Simulation summary

At the r2SCAN+rVV10 level, Fd-3m Si(110) on Ia-3 Dy2O3(110) shows a work of separation per unit area of 2.01 J m⁻², a shortest nearest-neighbor distance across the interface of 1.69 Å and an interfacial dipole of 2.69 eV.